First-principles data

Formula & Symmetry & Method & Elastic Debye temperature θ$_{D}$ [K] \\
\hline
Cu$_{3}$AgRu$_{2}$ & Amm2 & DFT-PBEsol & 316.7 \\